ordered InP0.8Sb0.2, (010) thin film, parent-cubic {110} orientation, with a thickness of about 11 Å by DFT-HSE06 → E_vac − E_VBM 4.99 eV
RbOs2O6 (space group Fd-3m) by DFT-r2SCAN → optical dielectric constant (real part, 633 nm) -3.2, imaginary part of the relative permittivity at 633 nm 3.7
SrZn2(AsO4)2 (space group P21/c), As_Zn, lattice site 4e (0.43, 0.07, 0.72), growth environment where the defect forms most readily by r2SCAN with HSE06 band edges (remark: further charges may be stable) → ΔHf (EF = E_VBM + Eg/2) 1.15 eV
CdAs2 (space group I4122), holes by HSE06 + spin-orbit coupling → highest power factor normalised by the relaxation time at 300 K 12 ×10¹⁰ W/(m K² s), highest power factor normalised by the relaxation time at 600 K 33 ×10¹⁰ W/(m K² s), highest power factor normalised by the relaxation time at 900 K 52 ×10¹⁰ W/(m K² s)